At the DFT-r2SCAN level, Ca2OCl2 (space group Ibam) shows a magnetic moment of 0.00 μB/formula unit.
According to r2SCAN+rVV10, Ca2SnO4 (space group Pbam) has a magnetic moment per formula unit of 0.00 μB.
According to vdW-DF3-opt2, PdSeS (space group Pca21) has a magnetic moment of 0.00 μB/formula unit.
At the DFT-PBEsol level, RuCo2Rh6 (space group Immm) (remark: another spin order may be lower) shows a total magnetic moment per formula unit of 1.29 μB.
At the DFT-r2SCAN level, BaRu2O5F2 (space group C2) shows a net moment per formula unit of 0.00 μB.
According to DFT-PBE, TiNi6Ge3Si3 (space group P-6m2) (remark: another spin order may be lower) has a magnetic moment per formula unit of 0.66 μB.
According to DFT-PBEsol, Au2MnGeSe4 (space group I-42m) (remark: another spin order may be lower) has a net moment per formula unit of 4.52 μB.
According to r2SCAN+rVV10, AgBiP2Se6 (space group R-3) has a total magnetic moment of 0.00 μB per formula unit.
At the DFT-HSE06 level, CoNi4 (space group I4/m) shows a magnetic moment of 5.26 μB/formula unit.
According to DFT-PBEsol, Ti3Co3RhAl (space group C2221) (remark: another spin order may be lower) has a total magnetic moment of 2.22 μB per formula unit.
At the r2SCAN+U level, BiFe2SbO6 (space group R3) shows a total magnetic moment of 0.00 μB/formula unit.
According to r2SCAN+rVV10, Rb3Ag2GaSeS3 (space group P21/c) has a magnetic moment of 0.00 μB per formula unit.